With r²SCAN+rVV10, we obtain for Co6BSn2 (Fm-3m) (remark: other calculations of this phase find no net moment) a magnetic moment per formula unit of 3.67 μB.